DFT results

Calculations on KLiSn4I10 (space group No. 97) with DFT (r2SCAN) yield a hole mass (harmonic mean over directions) of 2.333 m_e.
With DFT (PBEsol), we obtain for Zn2CdSnO4 (space group No. 44) a hole mass (harmonic mean over directions) of 0.394 m_e.
With r2SCAN+D3(BJ), we obtain for PbCuSeF (space group No. 129) a hole mass (harmonic mean over directions) of 0.919 m_e.
Calculations on Cs2AuBi (space group No. 63) (biaxial ε_∥ = -3%, (100) plane) with DFT (r2SCAN) yield a hole mass (harmonic mean over directions) of 1.453 m_e, an energy relative to the unstrained cell of 8.479 meV/atom and a mean in-plane stress, positive in tension of -1.008 GPa.
With DFT (r2SCAN), we obtain for MgGa2Se3Te (space group No. 1) (ordering with P1 symmetry, 42% of pairs unlike) a hole mass (harmonic mean over directions) of 0.462 m_e and an energy relative to the P1 order with 50% unlike pairs of 3.995 meV/atom.
Calculations on GaAl2BN4 (space group No. 160) with WC yield a hole mass (harmonic mean over directions) of 0.630 m_e.
With DFT (r2SCAN), we obtain for MgCd2Zn3O6 (space group P3m1) a hole mass (harmonic mean over directions) of 0.715 m_e.
With r2SCAN+D3(BJ)-ATM, we obtain for SnPt2S3Se3 (space group No. 156) (biaxial ε_∥ = -2.4%, (0001) plane) a hole mass (harmonic mean over directions) of 0.596 m_e, an energy relative to the unstrained cell of 14.97 meV/atom and a mean in-plane stress, positive in tension of -4.679 GPa.
With rVV10, we obtain for C46H44N6Se2 (space group No. 2) (remark: doubtful) a hole mass (harmonic mean over directions) of 0.948 m_e.
Calculations on Mg2SbAs3 (space group Cmc21) (at 1.5 GPa) with DFT (PBEsol) yield a hole mass (harmonic mean over directions) of 0.259 m_e.
With DFT (PBEsol), we obtain for Cs3AuI2 (space group I4/mmm) a hole mass (harmonic mean over directions) of 1.122 m_e, a shear modulus (Hill average) of 4.44 GPa, a Young's modulus (Hill average) of 11.56 GPa, an elastic constant C11 of 15.60 GPa and an elastic constant C12 of 11.54 GPa.
With hybrid DFT (HSE06), we obtain for paratellurite (TeO2) (remark: doubtful: two programs disagree under PBEsol) a hole mass (harmonic mean over directions) of 2.279 m_e.